DFT results

r2SCAN predicts that BaO$_6$PtTe [P312] (T = 300 K) has a median speed (heat carriers along the worst direction) of 1.6 km/s and a median lifetime (heat carriers along the worst direction) of 19 ps.
r2SCAN predicts that ClLuO$_3$Se [Pnma] (T = 300 K) has a median speed (heat carriers along the worst direction) of 1.4 km/s and a median lifetime (heat carriers along the worst direction) of 11 ps.
r2SCAN+rVV10 gives CoNb$_2$S$_6$ [P-1] (T = 300 K) a median speed (heat carriers along the worst direction) of 1.6 km/s and a median lifetime (heat carriers along the worst direction) of 45 ps.
r2SCAN+U gives Bi2NiO6 [Pnnm] (at 600 K) a median speed (heat carriers along the best direction) of 2.2 km/s and a median lifetime (heat carriers along the best direction) of 12 ps.
r2SCAN+U gives InWO4 [Cmmm] (at 300 K) a median speed (heat carriers along the best direction) of 3.0 km/s and a median lifetime (heat carriers along the best direction) of 13 ps.
r2SCAN gives PrCd3P3 [P63/mmc] (at 300 K) a median speed (heat carriers along the best direction) of 1.7 km/s and a median lifetime (heat carriers along the best direction) of 7.0 ps.
r2SCAN gives F$_4$Rh [Fdd2] (T = 600 K) a median speed (heat carriers along the worst direction) of 1.5 km/s and a median lifetime (heat carriers along the worst direction) of 8.8 ps.
r2SCAN gives BiCaClO$_2$ [P2$_1$/m] (T = 300 K) a median speed (heat carriers along the worst direction) of 1.4 km/s and a median lifetime (heat carriers along the worst direction) of 26 ps.
r2SCAN+rVV10 gives Ba3In2P4 [Pnnm] (at 300 K) a median speed (heat carriers along the worst direction) of 1.2 km/s and a median lifetime (heat carriers along the worst direction) of 23 ps.
r2SCAN+rVV10 predicts that MnS$_2$ [P-3m1] (T = 600 K) has a median speed (heat carriers along the best direction) of 2.8 km/s and a median lifetime (heat carriers along the best direction) of 7.4 ps.
r2SCAN gives BaO$_3$Pd [P6$_3$cm] (T = 600 K) a median speed (heat carriers along the worst direction) of 1.7 km/s and a median lifetime (heat carriers along the worst direction) of 6.7 ps.
r2SCAN gives GaS$_5$ScSr$_2$ [Cmc2$_1$] (T = 600 K) a median speed (heat carriers along the worst direction) of 2.2 km/s and a median lifetime (heat carriers along the worst direction) of 8.0 ps.
r2SCAN+rVV10 predicts that PtSe$_4$Sn [C2/m] (T = 300 K) has a median speed (heat carriers along the worst direction) of 1.1 km/s and a median lifetime (heat carriers along the worst direction) of 85 ps.
r2SCAN predicts that N$_4$Na$_2$NpPu [P2/m] (T = 300 K) has a median speed (heat carriers along the worst direction) of 1.7 km/s and a median lifetime (heat carriers along the worst direction) of 18 ps.
r2SCAN+U gives F$_2$FeO$_8$P$_2$V [P-1] (T = 300 K) a median speed (heat carriers along the worst direction) of 1.6 km/s and a median lifetime (heat carriers along the worst direction) of 3.8 ps.
r2SCAN+U predicts that Cs$_2$F$_4$V [I4/mmm] (T = 300 K) has a median speed (heat carriers along the best direction) of 1.7 km/s and a median lifetime (heat carriers along the best direction) of 10 ps.
r2SCAN+rVV10 gives Mo2SeS3 [P3m1] (at 600 K) a median speed (heat carriers along the worst direction) of 1.6 km/s and a median lifetime (heat carriers along the worst direction) of 46 ps.
r2SCAN predicts that SrB2O4 [Pbcn] (at 300 K) has a median speed (heat carriers) of 4.1 km/s.
r2SCAN+rVV10 gives Ba$_2$GaS$_5$Sc [Cmc2$_1$] (T = 600 K) a median speed (heat carriers along the best direction) of 1.6 km/s and a median lifetime (heat carriers along the best direction) of 4.2 ps.
r2SCAN+U predicts that CrNb2O6 [C2/c] (at 300 K) has a median speed (heat carriers along the worst direction) of 2.0 km/s and a median lifetime (heat carriers along the worst direction) of 11 ps.
r2SCAN predicts that La$_2$N$_6$SrTa$_2$ [I4/mmm] (T = 300 K) has a median speed (heat carriers along the worst direction) of 1.9 km/s and a median lifetime (heat carriers along the worst direction) of 13 ps.
r2SCAN+U gives NiO$_{12}$P$_4$Zn [C2/c] (T = 300 K) a median speed (heat carriers) of 3.1 km/s.
r2SCAN gives GeO$_8$P$_2$Pb [C2/c] (T = 300 K) a median speed (heat carriers along the worst direction) of 1.5 km/s and a median lifetime (heat carriers along the worst direction) of 2.6 ps.
r2SCAN+rVV10 predicts that GeMnTe$_4$Tl$_2$ [I-42m] (T = 300 K) has a median speed (heat carriers along the best direction) of 1.0 km/s and a median lifetime (heat carriers along the best direction) of 2.4 ps.
r2SCAN predicts that Ba3Al2N4 [Pnna] (at 300 K) has a median speed (heat carriers along the best direction) of 2.7 km/s and a median lifetime (heat carriers along the best direction) of 1.3 ps.
r2SCAN gives BiCa$_2$O$_6$V [Cmc2$_1$] (T = 300 K) a median speed (heat carriers along the worst direction) of 1.7 km/s and a median lifetime (heat carriers along the worst direction) of 4.4 ps.
r2SCAN+rVV10 gives Ge$_2$SSe [R3m] (T = 300 K) a median speed (heat carriers along the best direction) of 1.8 km/s and a median lifetime (heat carriers along the best direction) of 2.7 ps.
r2SCAN gives BMg$_2$N$_3$Zn [P6$_3$/mmc] (T = 300 K) a median speed (heat carriers along the worst direction) of 2.7 km/s and a median lifetime (heat carriers along the worst direction) of 26 ps.
r2SCAN+rVV10 gives Ba2YInTe5 [Cmc21] (at 300 K) a median speed (heat carriers along the worst direction) of 1.1 km/s and a median lifetime (heat carriers along the worst direction) of 23 ps.
r2SCAN gives Ba$_2$Li$_2$S$_5$U [C2/m] (T = 600 K) a median speed (heat carriers along the best direction) of 1.8 km/s and a median lifetime (heat carriers along the best direction) of 5.6 ps.
r2SCAN predicts that Pr$_2$S$_5$Sn [Pbam] (T = 300 K) has a median speed (heat carriers along the best direction) of 2.1 km/s and a median lifetime (heat carriers along the best direction) of 4.4 ps.
r2SCAN+rVV10 gives Pd2CrO6 [P-1] (at 300 K) a median speed (heat carriers along the best direction) of 3.9 km/s and a median lifetime (heat carriers along the best direction) of 8.4 ps.